Simulation summary

When NbTiHf in C2/m, no. 12 is calculated with DFT-r2SCAN, the E_hull is 64 meV atom⁻¹, the cohesive energy E_c is 5.77 eV/atom, the density of states at the Fermi level is 1.20 per eV per atom, the unrenormalised electronic heat capacity coefficient is 8.49 mJ/(mol K²), the mass density is 9.20 g cm⁻³ and the formation energy E_f calculated with spin–orbit coupling (SOC) is 0.051 eV/atom.